First-principles data

formula & symmetry & method & result \\
\hline
HfTiZr₄Ga₄ & P4/m & PBEsol & conventional cell volume (10 atoms) 187.7 Å³ \\
wurtzite InAs & - & PBE & volume of the unit cell 118.6 Å³; number of atoms in the cell 4 \\
Ga7P5As2 & R3m & SevenNet-l3i5+D3(BJ) (machine-learned potential) & unit-cell volume (hexagonal axes, 42 atoms) 875.3 Å³ \\
SrHfO₃ & P4/mbm & MACE-MPA-0 (machine-learned potential) & unit cell volume (Z = 2) 139.6 Å³ \\